Within r²SCAN, Fe2Al3Ga (C2) is found to have a cell volume of 150.7 Å³ and a number of formula units Z of 2.
Within PET-MAD-S 1.6 (machine-learned potential), BaMg2PtAu (I4mm) is found to have a cell volume (10 atoms) of 239.2 Å³.
La2IrPd (P2_1/m) was studied in r²SCAN, where its cell volume (Z = 2) equals 198.0 Å³.
Within HSE, Sn6NO (R-3) is found to have a cell volume (hexagonal axes, 24 atoms) of 515.9 Å³ and a volume per atom of 21.50 Å³.
Within r2SCAN+rVV10, Th5AuSiAs3 (Imm2) is found to have a cell volume of 545.6 Å³ and a number of formula units Z of 2.
K2NiF4-type dicalcium silicate was studied in MACE-MPA-0 (machine-learned potential), where its cell volume (Z = 2) equals 152.9 Å³.
Within MACE-MPA-0 (machine-learned potential), La2Zn6SiGe (Amm2) is found to have a cell volume of 391.5 Å³, a number of formula units Z of 2 and a volume per atom of 19.58 Å³.
BaCu2VO5 (P2_12_12_1) was studied in r²SCAN, where its cell volume (36 atoms) equals 513.4 Å³ and its volume per atom equals 14.26 Å³.
Within HSEsol+SOC, CoPtSi4 (R-3m) is found to have a cell volume (hexagonal axes, 18 atoms) of 247.2 Å³.
CsKS3 (Cmc21) was studied in r2SCAN+rVV10, where its cell volume equals 595.8 Å³ and its number of formula units Z equals 4.
CsMnF4 (Pmma) was studied in r2SCAN+U, where its cell volume (Z = 2) equals 199.4 Å³.
Within rigid-ion Morse (force field), rutile tin dioxide (P4_2/mnm) is found to have a cell volume of 71.80 Å³, a number of formula units Z of 2 and a volume per atom of 11.97 Å³.
ThMn3Al2 (P6/mmm) was studied in r²SCAN, where its cell volume equals 109.8 Å³, its number of formula units Z equals 1 and its volume per atom equals 18.30 Å³.
Within r²SCAN, Tl2CaHgF6 (P-1) is found to have a cell volume (Z = 1) of 176.8 Å³.
Within MACE-MPA-0 (machine-learned potential), Cs2BiOF5 (I4mm) (remark: doubtful: it relaxed to a cell whose proportions differ from the given one's by over 8%) is found to have a cell volume (18 atoms) of 424.9 Å³ and a volume per atom of 23.60 Å³.
Within r²SCAN, pilsenite (Bi4Te3) is found to have a cell volume (hexagonal axes, Z = 3) of 755.8 Å³ and a volume per atom of 35.99 Å³.